Simulation summary

Within PBE+D3(BJ), BiVS4 (P2/m) is found to have a magnetic moment of 0.12 μB per formula unit.

Fe5Ge (P-3m1) was studied in LDA, where its magnetic moment equals 9.51 μB per formula unit.

Within r²SCAN+U+rVV10, Na4AgVCl8 (Cmmm) is found to have a magnetic moment of 0.00 μB per formula unit.

CsSc12Si2Te12 (P-3m1) was studied in r²SCAN+rVV10, where its magnetic moment equals 0.00 μB per formula unit.

Within PBEsol, CdCoO2 (P4/nmm) (remark: not the ground state) is found to have a magnetic moment of 3.04 μB per formula unit.

Within r2SCAN, KNaLa14Ge7Te8 (R3m) is found to have a magnetic moment of 0.00 μB per formula unit.

Cu3Au-type Pt3Pb was studied in r²SCAN+rVV10, where its magnetic moment equals 0.00 μB per formula unit.

Zn2V3F13 (R-3m) was studied in r²SCAN+U (remark: the magnetic order is undecided), where its magnetic moment equals 6.00 μB per formula unit.

Y3O4Br (Cmcm) was studied in r²SCAN+rVV10, where its magnetic moment equals 0.00 μB per formula unit.

Ni3Cl5Br (Cm) was studied in rev-vdW-DF2 (remark: another spin order may be lower), where its magnetic moment equals 6.00 μB per formula unit.

PmMgAg2 (R-3m) was studied in r2SCAN (remark: 4f moments left out), where its magnetic moment equals 0.00 μB per formula unit.

Within r2SCAN, perovskite dysprosium cobaltite (remark: 4f moments left out) is found to have a magnetic moment of 0.00 μB per formula unit.

manganese(III) chloride (MnCl3) (R-3) was studied in rev-vdW-DF2, where its magnetic moment equals 4.0 μB per formula unit.

Mg12Pt10Zn3 (R3m) was studied in r2SCAN, where its magnetic moment equals 0.00 μB per formula unit.

Li2Ni3Zn4 (P-3m1) was studied in PBEsol, where its magnetic moment equals 0.00 μB per formula unit.

Within HSE06+D3, tungsten sulfoselenide (WSeS) (P-6m2) is found to have a magnetic moment of 0.00 μB per formula unit.

La7RuBr12 (R-3) was studied in r²SCAN+rVV10, where its magnetic moment equals 0.00 μB per formula unit.

Within r2SCAN, Ta4NiGa (I422) is found to have a magnetic moment of 0.00 μB per formula unit.

yttrium sulfide (Y2S3) (Pnma) was studied in r2SCAN, where its magnetic moment equals 0.00 μB per formula unit.

CrGeS2 (R-3m) was studied in PBEsol (remark: not the ground state), where its magnetic moment equals 2.77 μB per formula unit.

Within r2SCAN, BaNi2Ga3 (Cmcm) is found to have a magnetic moment of 0.00 μB per formula unit.

Ca2SF2 (P-3m1) was studied in r2SCAN, where its magnetic moment equals 0.00 μB per formula unit.

BaSn3 (R-3m) was studied in r2SCAN, where its magnetic moment equals 0.00 μB per formula unit.

Within r²SCAN+rVV10, silica (SiO2) (I-43m) is found to have a magnetic moment of 0.00 μB per formula unit.

Within PBEsol, NdNaOS (P4/nmm) (remark: another spin order may be lower) is found to have a magnetic moment of 3.0 μB per formula unit.

HoErN2 (R-3m) was studied in r²SCAN+rVV10 (remark: 4f moments left out), where its magnetic moment equals 0.00 μB per formula unit.

Within r2SCAN, MnPd5Ge (P4/mmm) is found to have a magnetic moment of 0.00 μB per formula unit.

Within HSE06, Bi2ZnF8 (C2/m) is found to have a magnetic moment of 0.00 μB per formula unit.

Th(CN2)2 (Fddd) was studied in r²SCAN+rVV10, where its magnetic moment equals 0.00 μB per formula unit.

Within r²SCANh, delta-MoN (P63mc) is found to have a magnetic moment of 0.00 μB per formula unit.

cubic double perovskite Sr2ScTaO6 was studied in PBE, where its magnetic moment equals 0.00 μB per formula unit.

MoW3Co8 (P-4m2) was studied in r2SCAN (remark: another spin order may be lower), where its magnetic moment equals 16.06 μB per formula unit.